Computed values

[r2SCAN+SOC] barium copper bromide BaCuBr3 [No. 14]: valence spin splitting = 0.00 meV, valence spin splitting coefficient α = 0.00 eV Å, conduction spin splitting = 0.00 meV, conduction spin splitting coefficient α = 0.00 eV Å
[r2SCAN+SOC] Rb2UOS3 [No. 71]: valence spin splitting = 0.00 meV, valence spin splitting coefficient α = 0.00 eV Å, conduction spin splitting = 0.00 meV, conduction spin splitting coefficient α = 0.00 eV Å
[r2SCAN+SOC] LiNbSiO5 [No. 15]: valence spin splitting = 0.00 meV, valence spin splitting coefficient α = 0.00 eV Å, conduction spin splitting = 0.00 meV, conduction spin splitting coefficient α = 0.00 eV Å
[r2SCAN+SOC] potassium cadmium zinc fluoride K3Cd2ZnF9 [No. 164]: valence spin splitting = 0.00 meV, valence spin splitting coefficient α = 0.00 eV Å, conduction spin splitting = 0.00 meV, conduction spin splitting coefficient α = 0.00 eV Å